According to r²SCAN+U+rVV10, Ti2GeMo(PO4)6 (R3, #146) has a unit cell volume (hexagonal axes) of 1309 Å³, a number of formula units Z of 3 and a volume per atom of 12.83 Å³.
According to rev-vdW-DF2, W3S4Se2 (Amm2) has a cell volume V of 348.8 Å³ and a number of atoms in the cell of 18.
At the r²SCAN+U level, NiFeOF3 (P-421m, #113) shows a unit-cell volume of 264.5 Å³, a number of formula units Z of 4 and a volume per atom of 11.02 Å³.
According to PET-OMAD-S (machine-learned potential), orthorhombic MgSiN2 (Pna21) has a cell volume V of 170.8 Å³ and a number of formula units Z of 4.
At the PBEsol level, dhcp copper shows a unit-cell volume (4 atoms) of 45.43 Å³ and a volume per atom of 11.36 Å³.
According to r²SCAN, Sr2CoVO6 (Fm-3m, #225) has a unit cell volume of 436.2 Å³ and a number of formula units Z of 4.
According to r²SCAN+rVV10, Y3Te2S (I4/mmm, #139) has a volume of the unit cell (Z = 2) of 317.9 Å³.
According to r²SCAN, Pb2AlBiO6 (I4/m, #87) has a unit-cell volume (Z = 2) of 256.4 Å³.
According to optB88-vdW, CaSrSb (I4/mmm) has a conventional cell volume of 404.4 Å³, a number of atoms in the cell of 12 and a volume per atom of 33.70 Å³.
At the MACE-MPA-0 (machine-learned potential) level, Co2ZnSn (P4/mmm) shows a volume of the conventional unit cell of 53.92 Å³ and a number of formula units Z of 1.
At the PBE level, LiMg2Ga (Fm-3m, #225) shows a unit cell volume of 299.4 Å³ and a number of atoms in the cell of 16.
According to PBEsol, Nb8Al2C3N3 (P-3m1, #164) has a conventional cell volume of 201.6 Å³ and a number of formula units Z of 1.
According to r²SCAN, MnTa2N4 (Fd-3m, #227) has a unit cell volume of 678.7 Å³ and a number of formula units Z of 8.
According to r²SCAN, potassium astatide (Pm-3m, #221) has a unit cell volume (Z = 1) of 86.00 Å³.
According to LDA, Ge2Se (P21/m, #11) has a cell volume (Z = 2) of 141.8 Å³ and a volume per atom of 23.63 Å³.
According to r²SCAN+rVV10, CsAg3Cl4 (Cmmm, #65) has a volume of the unit cell of 451.7 Å³ and a number of formula units Z of 2.